compound & space group & functional & volume [Å³/atom] \\
\hline
La$_{3}$Ni$_{2}$Pd$_{2}$Si$_{4}$ & Immm, No. 71 & r2SCAN & 19.5 \\
ZrTiPd2Si4 & P4mm & BLYP & 16.7 \\